First-principles data

SevenNet-l3i5+D3(BJ) (machine-learned potential) run on MgTaNbO6 [P-421m] finished: cell volume = 209.2 Å³, number of atoms in the cell = 18
r2SCAN run on irarsite (IrAsS) [P2_13] finished: cell volume = 196.2 Å³, number of formula units Z = 4, volume per atom = 16.35 Å³
WC run on Mg4CoPd2Ag [R-3m] (remark: not the ground state) finished: volume of the unit cell (hexagonal axes, Z = 3) = 375.5 Å³
PBEsol run on Sr3ReH7 [P63/mmc] finished: cell volume V = 330.2 Å³, number of formula units Z = 2
PBEsol run on RbBiTe2 [R-3m] finished: cell volume (hexagonal axes) = 453.7 Å³, number of atoms in the cell = 12, volume per atom = 37.80 Å³
r²SCAN+SOC run on BaPdInSi2 [I4mm] finished: unit cell volume = 225.1 Å³, number of atoms in the cell = 10, volume per atom = 22.51 Å³
r²SCAN+rVV10 run on AgHg4O4F [C2/c] finished: unit-cell volume (Z = 4) = 593.2 Å³, volume per atom = 14.83 Å³
r2SCAN run on Ba2Co2O5 [Cc] finished: volume of the conventional unit cell (Z = 4) = 526.0 Å³
r²SCAN+D3(BJ)-ATM run on HfZr3Ag2 [P4mm] finished: conventional cell volume (6 atoms) = 125.2 Å³
r²SCAN+rVV10 run on ZnSnSi2O6 [R-3] finished: unit cell volume (hexagonal axes, Z = 6) = 743.2 Å³
PBEsol run on Ga2ScAlO6 [P1] finished: volume of the conventional unit cell (Z = 2) = 215.7 Å³, volume per atom = 10.78 Å³
LDA run on TlScHf2N2 [P6_3/mmc] finished: unit cell volume = 173.3 Å³, number of formula units Z = 2
r²SCAN+rVV10 run on Mg2RhSb [F-43m] finished: unit cell volume = 282.9 Å³, number of atoms in the cell = 16, volume per atom = 17.68 Å³
HSE06 run on Rb2ZrCl2I4 [C2/m] finished: unit cell volume = 726.9 Å³, number of formula units Z = 2, volume per atom = 40.38 Å³
PET-OMat-S (machine-learned potential) run on La2NiTiO6 [R-3] (remark: not the ground state) finished: unit cell volume (hexagonal axes) = 369.9 Å³, number of formula units Z = 3
LDA run on Al2ScPd2 [C2/m] finished: volume of the conventional unit cell = 160.9 Å³, number of atoms in the cell = 10, volume per atom = 16.09 Å³
r²SCAN+rVV10 run on Sr2Ag4SnBi3 [P-4m2] finished: volume of the conventional unit cell (10 atoms) = 270.8 Å³
LDA run on ZnTe [R3m] finished: conventional cell volume (hexagonal axes) = 162.4 Å³, number of formula units Z = 3, volume per atom = 27.06 Å³
r2SCAN run on Li2PbNb2O7 [I4/mmm] finished: unit cell volume (24 atoms) = 283.2 Å³
PBEsol run on Zn3In3Si2TaO14 [P321] finished: unit cell volume = 280.5 Å³, number of formula units Z = 1, volume per atom = 12.20 Å³
r2SCAN run on SrMg4Si2 [P42/mnm] finished: unit-cell volume (Z = 2) = 315.7 Å³
LDA run on NaLi2AgI4 [I-42m] finished: unit cell volume = 530.4 Å³, number of formula units Z = 2
PBEsol run on BaPdSi3 [I4mm] finished: conventional cell volume (Z = 2) = 192.7 Å³
r2SCAN run on PtBe5 [F-43m] finished: unit cell volume = 211.7 Å³, number of atoms in the cell = 24